Calculated properties

formula & symmetry & functional & r2SCAN+U band gap including 4f electrons [eV] \\
\hline
EuPo & Fm-3m & r²SCAN+U, with Eu²⁺ and U = 5 eV & 0.77 \\
EuMgF4 & No. 36 & r²SCAN+U, with Eu²⁺ and U = 5 eV & 3.05 \\
EuSi(PO4)2 & P-4 & r²SCAN+U, with Eu²⁺ and U = 5 eV & 3.27 \\
EuSiSe3 & No. 2 & r²SCAN+U, with Eu²⁺ and U = 5 eV & 1.99 \\
Na2EuS2 & P-3m1 & r²SCAN+U, with Eu²⁺ and U = 5 eV & 2.39 \\